Computed values

compound, space group, system, theory, remark, result
Ba2BO3Br, P321, -, AM05, without LO-TO splitting, highest phonon wavenumber at q = 0 (without LO–TO splitting) 1228 1/cm
VCo2Ni8, C2/m, -, r2SCAN meta-GGA, -, ωp 3.10 eV; rms Fermi velocity ⟨v_F²⟩^(1/2) 2.12 ×10⁵ m/s; electrical resistivity times electron MFP 12.7 ×10⁻¹⁶ Ω m²; minimum plasma energy ħω_p 2.61 eV; maximum Drude plasma frequency 3.43 eV; resistivity scaling figure of merit ρλ for the best axis 9.98 ×10⁻¹⁶ Ω m²
ScZrSn2, P2/c, -, r2SCAN meta-GGA, -, scandium electric field gradient (Vzz) -0.27 ×10²¹ V/m²; quadrupole asymmetry parameter for scandium 0.87; absolute value of eQV_zz/h at the scandium nucleus 1.42 MHz; highest Sc NQR frequency 0.279 MHz; zirconium electric field gradient (Vzz) -1.24 ×10²¹ V/m²; quadrupole asymmetry parameter for zirconium 0.58
Zn2GeSiAs4, I-4, -, HSE06 + SOC, -, intrinsic Seebeck coefficient at 900 K with DOS scattering -476 uV/K
La6PdSe5, C2/m, -, r2SCAN+rVV10, -, "absorption cross section per particle volume (C_abs/V) for a small sphere immersed in water, 400 to 700 nm 24 μm²/μm³; absorption cross section per particle volume (C_abs/V) for a small sphere immersed in water, 700 to 1350 nm 13 μm²/μm³"
AgGaGeS4, I-4, "Fe on Ga's site, in the growth that favours it most", r2SCAN with HSE06 band edges, further charges may be stable, formation energy (EF = Eg/2) 0.30 eV
RbCuPaTe3, Cmcm, -, r2SCAN+rVV10, -, E above hull 0.0 meV per atom; cohesive energy of the solid 4.20 eV per atom; mass density 6.34 g/cm³; ΔHf (incl. SOC) -0.973 eV per atom
CdGaPS, R3m, mobile holes (h⁺), HSE06 + SOC, -, S at carrier concentration 1e+18 cm⁻³ and T = 900 K 660 uV/K; S at carrier concentration 1e+19 cm⁻³ and T = 900 K 462 uV/K; S at carrier concentration 1e+20 cm⁻³ and T = 900 K 270 uV/K; S at carrier concentration 1e+21 cm⁻³ and T = 900 K 116 uV/K
HfZr2N4, Pnma, -, r2SCAN meta-GGA, -, mass density 7.81 g/cm³; decomposition energy ΔEd (compound minus competing phases) 167 meV per atom; cohesive energy of the solid 6.94 eV per atom
Mg2ZrIr2, Cmmm, -, r2SCAN meta-GGA, -, computed band-gap energy (incl. SOC) 0.00 eV
Ge2SiS4, P21/c, "Ge_Si, growth conditions most conducive to defect formation", r2SCAN+rVV10 with HSE06 band edges, -, defect formation energy of the +2 charge state for EF at the valence band edge 0.43 eV; defect formation energy of the +1 charge state for EF at the valence band edge 0.00 eV; defect formation energy of the 0 charge state for EF at the valence band edge 0.17 eV; defect formation energy of the -1 charge state for EF at the valence band edge 2.65 eV; defect formation energy of the -2 charge state for EF at the valence band edge 4.28 eV
Pd8Bi2P, Immm, -, r2SCAN meta-GGA, -, ωp 4.08 eV; rms Fermi velocity ⟨v_F²⟩^(1/2) 5.44 ×10⁵ m/s; electrical resistivity times electron MFP 16.9 ×10⁻¹⁶ Ω m²; minimum plasma energy ħω_p 2.49 eV; maximum Drude plasma frequency 5.50 eV; resistivity scaling figure of merit ρλ for the best axis 9.62 ×10⁻¹⁶ Ω m²
In2Al5GaB2P10, Cm, -, PET-OMat-S (machine-learned potential), -, G_Hill 42.67 GPa; VRH Young's modulus 108.9 GPa; highest Gamma-point phonon wavenumber of the calculated cell 697.5 1/cm; energy relative to the composition-weighted average of InGa3BP5 and InAl3BP5 in their R3m forms -0.363 meV per atom; Poisson's ratio (Voigt–Reuss–Hill average) 0.276; empirically predicted hardness HV 6.443 GPa
BaLuCdPSe2, Cmcm, -, DD-r2SCANH with spin-orbit coupling, -, "smallest vertical gap relative to the band gap Eg, both from DD-r2SCANH 0.18 eV"
NaLi3PtO4, Cm, "Cm ordering, 58% unlike pairs", DFT (PBEsol), -, mean atomic volume 11.3 Å³/atom
NaNi2(SeO4)2(OH)·H2O, Cm, -, HSE06 hybrid DFT, -, computed min. direct gap 4.69 eV